Calculated properties

Task: estimate the DFT (r2SCAN) result for CaPdIn2 [Cmcm, orthorhombic].
Answer: vibrational free energy F_vib at T = 50 K 21 meV/atom, vibrational free energy F_vib at T = 100 K 15 meV/atom, vibrational free energy F_vib at T = 200 K -10 meV/atom, vibrational free energy F_vib at T = 298 K -48 meV/atom, vibrational free energy F_vib at T = 600 K -206 meV/atom and vibrational free energy F_vib at T = 1000 K -476 meV/atom

Q: What does DFT (r2SCAN) give for Sr6Ag16N [Im-3m]?
A: The average Bader volume per Sr atom is 19.6 Å3, the average Bader volume per Ag atom is 22.9 Å3 and the average Bader volume per N atom is 22.6 Å3.